Computed values

r²SCAN gives Mn5Ga2Si [I4/mmm] a bulk modulus of 127 GPa. r²SCAN predicts that CaRu2Ga3 [Cmcm] has an interband ε2 (3 eV) of 6.4 and an interband ε2 (5 eV) of 7.5. r2SCAN and HSE06 gives Sr2InTiS5 [Cmc21] a largest longitudinal e of 0.69 C/m², a largest longitudinal d of 9.5 pC/N, a largest shear d of 7.6 pC/N, a size of hydrostatic d of 8.5 pC/N, a largest longitudinal g of 72.2 mV m/N and a largest thickness coupling k2 of 4.8 %. r2SCAN+rVV10 predicts that the LiZn(110)/La2Zr2O7(110) interface (remark: this method failed a lab check: work of separation) has a work of separation of 0.747 J/m². r²SCAN predicts that Cu6Zn5Ga [Cmmm] has a states at the Fermi level of 0.22 per eV per atom. r²SCAN predicts that FeNiRhIr [Pmm2] has a mean Bader basin volume (Fe) of 9.6 Å³, a mean Bader basin volume (Ni) of 10.1 Å³, a mean Bader basin volume (Rh) of 14.9 Å³ and a mean Bader basin volume (Ir) of 16.5 Å³. r²SCAN predicts that LaNiPdGa [R3m] has an electrons per atom (filled shells, La 5d) of 2.1, a band centre from the Fermi level (filled shells, La 5d) of -2.45 eV, an electrons per atom (filled shells, La 4f) of 0.2, a band centre from the Fermi level (filled shells, La 4f) of -1.93 eV, an electrons per atom (filled shells, Ni 3d) of 8.9 and a band centre from the Fermi level (filled shells, Ni 3d) of -1.77 eV. r2SCAN+U gives Y2CrVO8 [F222] a hole mass (along a) of 2.8 m_e, a hole mass (along b) of 11 m_e and a hole mass (along c) of 16 m_e. r²SCAN predicts that full-Heusler Fe2TiGe has a nearest neighbours (Fe–Ge) of 2.48 Å and a nearest neighbours (Fe–Ti) of 2.48 Å. r²SCAN predicts that Ti3CrCo2 [Cmmm] has a volume of 13.6 Å³ per atom. r2SCAN+rVV10 gives amorphous Hf67Nb33 oxide (remark: a learned potential made the glass) a density of 7.60 g/cm³. r2SCAN+rVV10 predicts that BaY2Te4 [Cmcm] (calculated at 300 K) has a frequency below which heat is carried in 100 nm grains (50%) of 51 cm-1 and a frequency below which heat is carried in 100 nm grains (90%) of 124 cm-1. GAM predicts that Sb_{Se} (site 1 of 2) in MgCd7Se3Te5 [Cm] (1/6 substitution) has a substitution energy of 1.95 eV. r²SCAN gives Li4Lu2O5 [Cmmm] an electrons per atom (filled shells, Lu 5d) of 1.4, a band centre from the valence band top (filled shells, Lu 5d) of -3.07 eV, an electrons per atom (filled shells, Lu 4f) of 14, a band centre from the valence band top (filled shells, Lu 4f) of -1.60 eV, an electrons per atom (filled shells, O 2p) of 5.1 and a band centre from the valence band top (filled shells, O 2p) of -2.35 eV. r²SCAN gives Ru2GaP [P4/mmm] an electrons per atom (filled shells, P 3p) of 3.2 and a band centre from the Fermi level (filled shells, P 3p) of -6.00 eV. r2SCAN+rVV10 predicts that CH14CoN11O7 [I41md] has a mean Bader basin volume (Co) of 7.6 Å³, a mean Bader basin volume (C) of 6.0 Å³, a mean Bader basin volume (O) of 15.3 Å³, a mean Bader basin volume (N) of 11.4 Å³ and a mean Bader basin volume (H) of 2.8 Å³.